Computed values

optB86b-vdW predicts that orthorhombic CuFe2S3 (remark: in its own antiferromagnetic order) has a magnetic moment of 0.00 μB/formula unit.
r2SCAN meta-GGA predicts that La3GeN (P4/mmm) has a magnetic moment of 1.71 μB/formula unit.